Formula, Symmetry, Method, Direct absorption edge (α = 1 μm⁻¹) [eV], Theoretical absorption onset relative to the band gap [eV], Direct absorption edge (α = 10 μm⁻¹) [eV], Absorption coefficient at 589 nm from direct transitions [per μm], Theoretical maximum power conversion efficiency of a 0.5 μm thick solar cell from direct absorption [%]
CsFeInF6, "C2, No. 5", r2SCAN+U shifted to the HSE06 gap, 6.04, 3.22, 7.57, 0.00, 0.3